{"compound": "orthorhombic MgPd5Au2", "space_group": "Pbam, No. 55", "method": "r2SCAN meta-GGA", "energy above hull [meV/atom]": 0.0, "cohesive energy [eV/atom]": 3.95, "states at Fermi level [per eV per atom]": 0.64, "unenhanced Sommerfeld coefficient [mJ/(mol K²)]": 12.08, "density [g/cm³]": 12.61, "formation energy with spin-orbit coupling [eV/atom]": -0.325}
{"compound": "trigonal CaMn2Bi2", "space_group": "P-3m1, No. 164", "method": "r2SCAN+rVV10", "isochoric heat capacity (50 K) [J/(mol K)]": 56.0, "isochoric heat capacity (100 K) [J/(mol K)]": 96.0, "isochoric heat capacity (200 K) [J/(mol K)]": 116.0, "isochoric heat capacity (298 K) [J/(mol K)]": 120.5, "isochoric heat capacity (600 K) [J/(mol K)]": 123.5, "isochoric heat capacity (1000 K) [J/(mol K)]": 124.5}
{"compound": "monoclinic Fe2Ni2Pd2Pt", "space_group": "C2/m, No. 12", "method": "r2SCAN meta-GGA", "energy above hull [meV/atom]": 79, "cohesive energy [eV/atom]": 4.77, "states at Fermi level [per eV per atom]": 0.71, "unenhanced Sommerfeld coefficient [mJ/(mol K²)]": 11.69, "density [g/cm³]": 11.53, "formation energy with spin-orbit coupling [eV/atom]": -0.124}
{"compound": "tetragonal WMo2O6", "space_group": "P4_2/mnm, No. 136", "method": "PBEsol+DMFT", "electronic heat capacity coefficient γ [mJ/(mol K²)]": 11.178}
{"compound": "orthorhombic ZrNbAl2Ga2", "space_group": "Imm2, No. 44", "method": "PBEsol+DMFT", "electronic heat capacity coefficient γ [mJ/(mol K²)]": 4.926}
{"compound": "Bi4Ge3O12", "space_group": "I-43d", "method": "r2SCAN meta-GGA", "vibrational entropy (50 K) [J/(mol K)]": 53, "vibrational entropy (100 K) [J/(mol K)]": 150, "vibrational entropy (200 K) [J/(mol K)]": 325, "vibrational entropy (298 K) [J/(mol K)]": 460, "vibrational entropy (600 K) [J/(mol K)]": 745, "vibrational entropy (1000 K) [J/(mol K)]": 977}
{"compound": "tetragonal Co2HfSi2", "space_group": "I4/mmm, No. 139", "method": "PBEsol+DMFT", "electronic heat capacity coefficient γ [mJ/(mol K²)]": 7.330}
{"compound": "non-crystalline C:H (5 at.% H, density 2.440 g/cm³)", "method": "r2SCAN+rVV10", "remark": "a learned potential made the glass", "vibrational entropy at 300 K [k_B per atom]": 0.630, "zero-point energy [meV/atom]": 174}
{"compound": "MnRh3Zn4", "space_group": "P4/mmm", "method": "r2SCAN meta-GGA", "energy above hull [meV/atom]": 52, "cohesive energy [eV/atom]": 3.56, "states at Fermi level [per eV per atom]": 0.35, "unenhanced Sommerfeld coefficient [mJ/(mol K²)]": 6.72, "density [g/cm³]": 9.58}
{"compound": "Cs2Ba2(CO3)3", "space_group": "I213", "method": "r2SCAN meta-GGA", "vibrational entropy (50 K) [J/(mol K)]": 70, "vibrational entropy (100 K) [J/(mol K)]": 176, "vibrational entropy (200 K) [J/(mol K)]": 326, "vibrational entropy (298 K) [J/(mol K)]": 430, "vibrational entropy (600 K) [J/(mol K)]": 645, "vibrational entropy (1000 K) [J/(mol K)]": 829}
{"compound": "orthorhombic Ti3Ta2B6", "space_group": "Cmmm, No. 65", "method": "r2SCAN meta-GGA", "energy above hull [meV/atom]": 2, "cohesive energy [eV/atom]": 7.07, "states at Fermi level [per eV per atom]": 0.28, "unenhanced Sommerfeld coefficient [mJ/(mol K²)]": 7.3, "density [g/cm³]": 8.41, "formation energy with spin-orbit coupling [eV/atom]": -0.965}
{"compound": "Ba2AgSi3", "space_group": "Fmmm", "method": "r2SCAN meta-GGA", "energy above hull [meV/atom]": 0.0, "cohesive energy [eV/atom]": 4.01, "states at Fermi level [per eV per atom]": 0.17, "unenhanced Sommerfeld coefficient [mJ/(mol K²)]": 2.40, "density [g/cm³]": 4.84}